First-principles data

Formula	Symmetry	Case	Method	Result
CuBSeS	Cc	carriers: holes	PBEsol, with HSE06's band energies	hole mobility along the highest-mobility axis (full matrix elements) 1300 cm²/Vs; hole mobility weighted by the density-of-states effective mass to the power 3/2 330 cm²/Vs; momentum relaxation time τ_m for holes 170 fs; abs(S) at n_h = 10¹⁸ cm⁻³ (same model) 380 uV/K; relative contribution of acoustic modes to the resistivity of holes, to the nearest 5% 5 %; hole DOS effective mass from the HSE06 band structure 0.61 m₀
LiRhSeS	P3m1	carriers: holes	PBEsol, with HSE06's band energies	hole mobility along the highest-mobility axis (full matrix elements) 85 cm²/Vs; μ_h ⊥ c (tetragonal, trigonal or hexagonal) 85 cm²/Vs; μ_p ∥ c (uniaxial crystal) 67 cm²/Vs; hole mobility weighted by the density-of-states effective mass to the power 3/2 300 cm²/Vs; momentum relaxation time τ_m for holes 32 fs; abs(S) at n_h = 10¹⁸ cm⁻³ (same model) 520 uV/K
GaP	-	carriers: holes	PBEsol, with HSE06's band energies	hole mobility along the highest-mobility axis (full matrix elements) 270 cm²/Vs; hole mobility weighted by the density-of-states effective mass to the power 3/2 220 cm²/Vs; momentum relaxation time τ_m for holes 75 fs; abs(S) at n_h = 10¹⁸ cm⁻³ (same model) 440 uV/K; relative contribution of acoustic modes to the resistivity of holes, to the nearest 5% 25 %; hole DOS effective mass from the HSE06 band structure 0.87 m₀
Ba2AuBi	Fm-3m	carriers: holes	PBEsol, with HSE06's band energies	hole mobility along the highest-mobility axis (full matrix elements) 330 cm²/Vs; μ_W for holes 250 cm²/Vs; momentum relaxation time τ_m for holes 38 fs; abs(S) at n_h = 10¹⁸ cm⁻³ (same model) 440 uV/K; fraction of hole resistivity due to acoustic-phonon scattering 5 %; hole DOS effective mass from the HSE06 band structure 0.83 m₀